Calculated properties

Within r²SCAN+rVV10, rhombohedral Nb6LaKCl18 (R3) is found to have an electron occupation of the 3p subshell per potassium atom of 6.0, a VBM-referenced center of mass of the occupied K 3p partial DOS of -14.25 eV, an electron occupation of the 5d subshell per lanthanum atom of 1.5, an electron occupation of the 4f subshell per lanthanum atom of 0.2, a VBM-referenced center of mass of the occupied La 4f partial DOS of -3.32 eV and an electron occupation of the 4d subshell per niobium atom of 3.8.